Calculated properties

DFT-PBEsol gives the (100) surface of FeAlF5 (Immm) (5.4 Å film) a largest local magnetic moment (spin contribution) of 3.645 μB.
WC predicts that SnFe2PbO6 (R3, No. 146) has a largest local magnetic moment (spin contribution) of 3.474 μB.
DFT-PBEsol gives CrAsBr (R3m, No. 160) a largest local magnetic moment (spin contribution) of 2.506 μB.
DFT-PBE predicts that a two-dimensional (2D) nanosheet of NiBr2 (2L, parallel, top-layer Br over bottom-layer Ni) has a largest local magnetic moment (spin contribution) of 1.406 μB.